Crystal  Space group  Method  Result
Zn2Ir4Sr3  C2/m, No. 12  DFT-r2SCAN  mean field temperature 191 K; Curie Weiss temperature 191 K
V2CaO4  C2221, No. 20  DFT-r2SCAN  mean field temperature 525 K; magnon bandwidth 216 meV